{"compound": "Ti₂NiPd₉", "space_group": "P4/mmm", "method": "r2SCAN", "energy above the convex hull [meV atom⁻¹]": 29, "cohesive energy [eV/atom]": 4.69, "DOS at the Fermi level [per eV per atom]": 0.54, "Sommerfeld constant without mass enhancement [mJ/(mol K²)]": 15.4, "crystallographic density Dx [g/cm³]": 10.54}
{"compound": "La₂PtAl₆Ge₄", "space_group": "R3̄m", "method": "r2SCAN", "energy above the convex hull [meV atom⁻¹]": 0.0, "cohesive energy [eV/atom]": 4.58, "DOS at the Fermi level [per eV per atom]": 0.23, "Sommerfeld constant without mass enhancement [mJ/(mol K²)]": 7.0, "crystallographic density Dx [g/cm³]": 5.57, "DFT+SOC formation energy [eV/atom]": -0.688}
{"compound": "Cr₃NiB₆", "space_group": "Amm2", "method": "r2SCAN", "energy above the convex hull [meV atom⁻¹]": 22, "cohesive energy [eV/atom]": 5.55, "DOS at the Fermi level [per eV per atom]": 0.40, "Sommerfeld constant without mass enhancement [mJ/(mol K²)]": 9.3, "crystallographic density Dx [g/cm³]": 5.84}
{"compound": "Ta2CSb2", "space_group": "R-3m", "method": "r²SCAN+rVV10", "energy above the convex hull [meV atom⁻¹]": 91, "cohesive energy [eV/atom]": 6.33, "DOS at the Fermi level [per eV per atom]": 0.42, "Sommerfeld constant without mass enhancement [mJ/(mol K²)]": 4.95, "crystallographic density Dx [g/cm³]": 10.46, "DFT+SOC formation energy [eV/atom]": -0.340}
{"compound": "Ni₂Ge₂STe₃", "space_group": "R3m", "system": "lattice parameters set to Pb₂Ge₂STe₃ values", "method": "PBEsol+DMFT", "Sommerfeld coefficient γ [mJ/(mol K²)]": 12.984}
{"compound": "Y₃Mg", "space_group": "Immm", "method": "r2SCAN", "energy above the convex hull [meV atom⁻¹]": 34, "cohesive energy [eV/atom]": 3.54, "DOS at the Fermi level [per eV per atom]": 1.01, "Sommerfeld constant without mass enhancement [mJ/(mol K²)]": 9.52, "crystallographic density Dx [g/cm³]": 3.96}
{"compound": "CsFe₂Se₃", "space_group": "Cmcm", "method": "r²SCAN+rVV10", "Cv (T = 50 K) [J/(mol K)]": 62.4, "Cv (T = 100 K) [J/(mol K)]": 102.6, "Cv (T = 200 K) [J/(mol K)]": 133.2, "Cv (T = 298 K) [J/(mol K)]": 141.6, "Cv (T = 600 K) [J/(mol K)]": 147.6, "Cv (T = 1000 K) [J/(mol K)]": 148.8}
{"compound": "Cr₄P₃", "space_group": "C2/m", "method": "r2SCAN", "energy above the convex hull [meV atom⁻¹]": 0.0, "cohesive energy [eV/atom]": 3.94, "DOS at the Fermi level [per eV per atom]": 0.44, "Sommerfeld constant without mass enhancement [mJ/(mol K²)]": 7.28, "crystallographic density Dx [g/cm³]": 5.17}
{"compound": "Ti5P3", "space_group": "P63/mcm", "method": "PBEsol+DMFT at 600 K with a fixed double counting", "magnetic-ion share of the DMFT DOS at the gap edge where that share is smaller (0 if gapless or if a wide band sets the gap) [%]": 0.00, "electronic heat capacity coefficient by DMFT [mJ/(mol K²)]": 24.64}
{"compound": "spinel MgFe₂O₄", "method": "r²SCAN+U", "Cv (T = 50 K) [J/(mol K)]": 9.8, "Cv (T = 100 K) [J/(mol K)]": 41.3, "Cv (T = 200 K) [J/(mol K)]": 100.8, "Cv (T = 298 K) [J/(mol K)]": 132.3, "Cv (T = 600 K) [J/(mol K)]": 161.7, "Cv (T = 1000 K) [J/(mol K)]": 170.1, "observed": "heat capacity 137.78 J/(mol K) (magnesioferrite, 298 K)"}
{"compound": "Fe₀.₆₉Nb₀.₁₈B₀.₁₃ glass", "method": "r2SCAN", "remark": "a learned potential made the glass", "phonon entropy Sph (T = 300 K) [k_B per atom]": 3.32, "zero-point vibrational energy (ZPVE) [meV atom⁻¹]": 43.0}
{"compound": "TiMoN", "space_group": "P4/nmm", "method": "PBEsol+DMFT", "Sommerfeld coefficient γ [mJ/(mol K²)]": 3.783}
{"compound": "PtRh₃", "space_group": "Cmmm", "method": "PET-OMAD-S (machine-learned potential)", "lowest ω_opt(Γ) (< 0 if imaginary) [1/cm]": 127.4, "average linear thermal expansion coefficient at 300 K [×10⁻⁶ K⁻¹]": 7.915, "Grüneisen γ(300 K)": 2.502, "Cp at 300 K [J/(mol K)]": 96.12, "S(298.15 K) [J/(mol K)]": 128.64}
{"compound": "Ba3AgPdO6", "space_group": "R-3c", "method": "r2SCAN", "energy above the convex hull [meV atom⁻¹]": 13, "cohesive energy [eV/atom]": 4.60, "DOS at the Fermi level [per eV per atom]": 0.38, "Sommerfeld constant without mass enhancement [mJ/(mol K²)]": 9.7, "crystallographic density Dx [g/cm³]": 6.81}
{"compound": "Ba3AlSn3", "space_group": "C2/m", "method": "r2SCAN", "energy above the convex hull [meV atom⁻¹]": 29, "cohesive energy [eV/atom]": 3.48, "DOS at the Fermi level [per eV per atom]": 0.28, "Sommerfeld constant without mass enhancement [mJ/(mol K²)]": 4.62, "crystallographic density Dx [g/cm³]": 5.24, "DFT+SOC formation energy [eV/atom]": -0.704}
{"compound": "YWN₃", "space_group": "Pm", "method": "r2SCAN", "lattice vibrational entropy at 50 K [J/(mol K)]": 6.5, "lattice vibrational entropy at 100 K [J/(mol K)]": 24.5, "lattice vibrational entropy at 200 K [J/(mol K)]": 62.0, "lattice vibrational entropy at 298 K [J/(mol K)]": 95.0, "lattice vibrational entropy at 600 K [J/(mol K)]": 167.0, "lattice vibrational entropy at 1000 K [J/(mol K)]": 227.0}
{"compound": "Nb2WTiO8", "space_group": "Cmmm", "method": "PBEsol+DMFT", "Sommerfeld coefficient γ [mJ/(mol K²)]": 17.16}
{"compound": "Sr₂Pt₃Zn₅", "space_group": "Ibam", "method": "r2SCAN", "energy above the convex hull [meV atom⁻¹]": 37, "cohesive energy [eV/atom]": 3.44, "DOS at the Fermi level [per eV per atom]": 0.43, "Sommerfeld constant without mass enhancement [mJ/(mol K²)]": 10.0, "crystallographic density Dx [g/cm³]": 9.25, "DFT+SOC formation energy [eV/atom]": -0.617}
{"compound": "LaBiO₄", "space_group": "P2₁/c", "method": "r2SCAN", "Cv (T = 50 K) [J/(mol K)]": 25.2, "Cv (T = 100 K) [J/(mol K)]": 59.4, "Cv (T = 200 K) [J/(mol K)]": 102.0, "Cv (T = 298 K) [J/(mol K)]": 122.4, "Cv (T = 600 K) [J/(mol K)]": 141.6, "Cv (T = 1000 K) [J/(mol K)]": 146.4}
{"compound": "Mg₃RuO₆", "space_group": "R3̄", "method": "r2SCAN", "Cv (T = 50 K) [J/(mol K)]": 16, "Cv (T = 100 K) [J/(mol K)]": 64, "Cv (T = 200 K) [J/(mol K)]": 147, "Cv (T = 298 K) [J/(mol K)]": 189, "Cv (T = 600 K) [J/(mol K)]": 231, "Cv (T = 1000 K) [J/(mol K)]": 243}
{"compound": "MnGeSe₃", "space_group": "R3̄", "method": "r²SCAN+rVV10", "Cv (T = 50 K) [J/(mol K)]": 45.5, "Cv (T = 100 K) [J/(mol K)]": 85.0, "Cv (T = 200 K) [J/(mol K)]": 111.5, "Cv (T = 298 K) [J/(mol K)]": 118.5, "Cv (T = 600 K) [J/(mol K)]": 123.0, "Cv (T = 1000 K) [J/(mol K)]": 124.0}
{"compound": "Y₃Cu₂Ga", "space_group": "P3̄m1", "method": "r2SCAN", "energy above the convex hull [meV atom⁻¹]": 42, "cohesive energy [eV/atom]": 4.21, "DOS at the Fermi level [per eV per atom]": 0.54, "Sommerfeld constant without mass enhancement [mJ/(mol K²)]": 7.68, "crystallographic density Dx [g/cm³]": 5.95}
{"compound": "K₂CeThSe₄", "space_group": "P2/m", "method": "r²SCAN+rVV10", "energy above the convex hull [meV atom⁻¹]": 35, "cohesive energy [eV/atom]": 4.82, "DOS at the Fermi level [per eV per atom]": 0.65, "Sommerfeld constant without mass enhancement [mJ/(mol K²)]": 12.16, "crystallographic density Dx [g/cm³]": 5.22, "DFT+SOC formation energy [eV/atom]": -1.895}
{"compound": "CuGa3As2Te2", "space_group": "P-4m2", "method": "r²SCAN+rVV10", "lattice vibrational entropy at 50 K [J/(mol K)]": 38.4, "lattice vibrational entropy at 100 K [J/(mol K)]": 105.6, "lattice vibrational entropy at 200 K [J/(mol K)]": 213.6, "lattice vibrational entropy at 298 K [J/(mol K)]": 287.2, "lattice vibrational entropy at 600 K [J/(mol K)]": 422.4, "lattice vibrational entropy at 1000 K [J/(mol K)]": 523.2}
{"compound": "Ti₂MnFeIr₂Ga₂", "space_group": "P4̄m2", "method": "r2SCAN", "energy above the convex hull [meV atom⁻¹]": 41, "cohesive energy [eV/atom]": 5.26, "DOS at the Fermi level [per eV per atom]": 0.42, "Sommerfeld constant without mass enhancement [mJ/(mol K²)]": 7.92, "crystallographic density Dx [g/cm³]": 10.8, "DFT+SOC formation energy [eV/atom]": -0.604}
{"compound": "CeIrSiH", "space_group": "P4/nmm", "method": "r2SCAN", "energy above the convex hull [meV atom⁻¹]": 0.0, "cohesive energy [eV/atom]": 5.49, "DOS at the Fermi level [per eV per atom]": 0.70, "Sommerfeld constant without mass enhancement [mJ/(mol K²)]": 6.56, "crystallographic density Dx [g/cm³]": 9.40, "DFT+SOC formation energy [eV/atom]": -0.960}
{"compound": "ThPu₂F₁₁", "space_group": "Ibam", "method": "r²SCAN+U", "energy above the convex hull [meV atom⁻¹]": 47, "DOS at the Fermi level [per eV per atom]": 0.45, "Sommerfeld constant without mass enhancement [mJ/(mol K²)]": 15.0, "crystallographic density Dx [g/cm³]": 6.12, "density of states at the Fermi energy including spin-orbit interaction [per eV per atom]": 0.49}
{"compound": "perovskite CaMnO₃", "space_group": "Pnma", "method": "harmonic phonons (r²SCAN+U, with PBEsol+U's Born charges)", "upper limit over lower limit of the lowest-frequency gap in the r2SCAN+U phonon spectrum (set to 1 without a gap)": 1.14, "r2SCAN+U ZPE [meV atom⁻¹]": 68.3, "S_vib (298 K, r2SCAN+U) [J/(mol K)]": 84.0, "harmonic lattice specific heat at T = 298 K at the r²SCAN+U level [J/(mol K)]": 95.0}
{"compound": "BaPtIn4", "space_group": "Cmcm", "method": "r2SCAN", "energy above the convex hull [meV atom⁻¹]": 18, "cohesive energy [eV/atom]": 3.50, "DOS at the Fermi level [per eV per atom]": 0.35, "Sommerfeld constant without mass enhancement [mJ/(mol K²)]": 4.92, "crystallographic density Dx [g/cm³]": 8.45, "DFT+SOC formation energy [eV/atom]": -0.612}
{"compound": "In₅Se", "space_group": "C2/m", "method": "r2SCAN", "cohesive energy [eV/atom]": 2.59, "DOS at the Fermi level [per eV per atom]": 0.35, "Sommerfeld constant without mass enhancement [mJ/(mol K²)]": 4.92, "crystallographic density Dx [g/cm³]": 6.54}
{"compound": "K2PaF7", "space_group": "C2/c", "method": "r2SCAN", "Cv (T = 50 K) [J/(mol K)]": 58, "Cv (T = 100 K) [J/(mol K)]": 126, "Cv (T = 200 K) [J/(mol K)]": 195, "Cv (T = 298 K) [J/(mol K)]": 221, "Cv (T = 600 K) [J/(mol K)]": 242, "Cv (T = 1000 K) [J/(mol K)]": 247}
{"compound": "amorphous S₀.₅₆Ge₀.₄₄", "method": "r²SCAN+rVV10", "remark": "a learned potential made the glass", "phonon entropy Sph (T = 300 K) [k_B per atom]": 3.88, "zero-point vibrational energy (ZPVE) [meV atom⁻¹]": 38.3}